Computed values

- magnesium hydrogen selenite (P2$_{1}$/c): r²SCAN H rms displacement ⟨u²⟩^(1/2) per Cartesian component at 0 K 12.4 pm, H rms displacement ⟨u²⟩^(1/2) per Cartesian component at room temperature 15.0 pm, O rms displacement ⟨u²⟩^(1/2) per Cartesian component at 0 K 6.5 pm, O rms displacement ⟨u²⟩^(1/2) per Cartesian component at room temperature 11.9 pm, Mg rms displacement ⟨u²⟩^(1/2) per Cartesian component at 0 K 5.3 pm, Mg rms displacement ⟨u²⟩^(1/2) per Cartesian component at room temperature 9.2 pm
- InAgBa$_{2}$Te$_{4}$ (I-42m): DD-RSH-CAM with spin-orbit coupling computed DD-RSH-CAM E$_{g}$(min. direct) − E$_{g}$(fundamental) 0.09 eV
- SnPt$_{8}$ (I4/mmm): r²SCAN heat of formation -0.17 eV/atom
- Hg4SSe2Te (C2/m), on the lattice of Sn4SSe2Te: HSE D(E) averaged from about 0.2 eV below to about 0.2 eV above E$_{F}$ 0.161 states/eV per atom